DFT results

Formula  Space group  System  Theory  Remark  r2SCAN E_act for H2S_ads dissociation [eV]  r2SCAN saddle-point energy for H2S dissociation [eV]
ZrPd4Au4  I4/mmm  (110) surface  r2SCAN meta-GGA  on (110), next to Au and Pd  0.41  -0.046